{"formula": "La6Ge2C", "sg": "P21/c", "xc": "r2SCAN", "μ_0M_s [T]": 0.16, "electron spin polarisation at εF [%]": 23}
{"formula": "BiTeI", "sg": "P3m1", "xc": "r2SCAN+rVV10", "electron mass m* in the basal (ab) plane [m_e]": 0.29, "electron effective mass me* along the c direction [m_e]": 0.96}
{"formula": "Ga2Al2BAs5", "sg": "R3m", "xc": "PBEsol", "lowest zone-center optical phonon frequency (negative if imaginary) [1/cm]": 43.90}
{"formula": "ZnAl2SnAs4", "sg": "I-42m", "case": "carriers: electrons", "xc": "PBEsol, with the gap widened to HSE06's", "high-frequency dielectric constant with the band gap corrected to the HSE06 value": 10.1, "static relative permittivity εr with the bandgap opened to match HSE06": 12.1}
{"formula": "HfTiN", "sg": "Cmmm", "case": "(010) surface, ending in Hf over Hf", "xc": "r2SCAN", "work function [eV]": 3.60}
{"formula": "La2YScTe4", "sg": "P2/m", "xc": "r2SCAN+rVV10", "lightness in the CIE L*a*b* color space": 50, "redness (a*)": 18, "b*": 7, "chroma (C*ab)": 19}
{"formula": "boron replacing silicon at the interface between WSi2(110) and Si(001)", "case": "1.12×10¹⁴ atoms/cm²", "xc": "HSE06", "remark": "the reference site may not be converged; an idealized interface; the same calculation in r2SCAN failed its lab check", "E_seg (from bulk Si) [eV]": -1.35, "ΔE_seg (WSi2 bulk → interface) [eV]": -1.79, "partitioning energy (bulk WSi2 minus bulk Si) [eV]": 0.44}
{"formula": "RbCoF4", "sg": "P-1", "xc": "r2SCAN+U", "shear modulus μ [GPa]": 9.8, "elastic modulus (E) [GPa]": 25.9, "Poisson's ratio σ": 0.33, "theoretical density [g/cm³]": 3.81, "bulk modulus of elasticity [GPa]": 22.5, "universal anisotropy factor AU": 2.7}
{"formula": "SiSe", "sg": "Cmc21", "xc": "r2SCAN+D4", "proportion of heat-carrying phonon scattering due to four-phonon interactions in an r2SCAN BTE calculation at room temperature [%]": 15.8, "Λ50 at room temperature (phonon BTE, r2SCAN) [nm]": 21.4}
{"formula": "AgVO3·H2O", "sg": "Pnma", "case": "H vacancy", "xc": "r2SCAN+rVV10 with HSE06 band edges", "remark": "further charges may be stable", "ZPL of the conduction-band-to-defect transition (initial charge state 0) [eV]": 2.03, "Franck-Condon shift dFC for capture of an electron by a center of charge 0 [eV]": 0.49, "average vibrational quantum for electron capture by a centre of charge 0 [meV]": 108, "classical barrier height Eb for radiationless electron capture at defect charge 0 [eV]": 1.20, "emission maximum assuming radiative electron capture by a center of charge 0 [eV]": 1.54, "emission FWHM at room temperature for electron capture in charge state 0 [eV]": 0.55}
{"formula": "TaBe12", "sg": "I4/mmm", "xc": "r2SCAN", "real part of the dielectric function at 633 nm": 1.1, "imaginary dielectric function ε2(633 nm)": 21}
{"formula": "CO", "sg": "P213", "xc": "rVV10", "remark": "doubtful", "lowest zone-center optical phonon frequency (negative if imaginary) [1/cm]": 28.48}